First-principles data

ZrCuSi(001) surface (No. 62), film 14.4 angstroms in thickness / r2SCAN+SOC / density of states within about 0.2 eV of the Fermi level 0.579 states/eV per atom
NbV₂₆N₂₇ (No. 187) / r²SCAN / density 6.43 g/cm³ / energy above competing phases 11 meV/atom / cohesive energy 6.09 eV/atom / states at Fermi level 0.10 per eV per atom
I-42d CuGaTe2(110) on I-42d CuAlTe2(110), fit 3 / r2SCAN+rVV10 / work of separation 0.37 J/m² / shortest distance across 2.32 Å / interface dipole -0.03 eV
CaCo3Si2 (Imma), u: 7.9, double counting: fixed, bands: r2scan, kelvin: 600 / r2SCAN+DMFT at 600 K with U = 7.9 eV and a fixed double counting / magnetic ions' share of the states at the poorer edge of the gap by DMFT, taken as 0 if there is no gap or a wide band sets it 0.00 %
Rb₂Pt(IO₃)₆ (No. 148) / r²SCAN / isochoric specific heat at 298 K 0.371 J/(g K)
β-Ga₂O₃(010)–VH₂ interface / r²SCAN / interface energy 1.52 J/m²
ZrTi₂Fe (No. 123) / r²SCAN / quadrupole coupling size (Ti) 5.34 MHz / highest NQR line (Ti) 1.14 MHz / field gradient Vzz (Fe) -0.32 ×10²¹ V/m² / field gradient's asymmetry (Fe) 0.00
CuMg2O3 (C2/m), at 300 K / r²SCAN / frequency below which heat is carried (50%) 89 cm-1 / frequency below which heat is carried (90%) 328 cm-1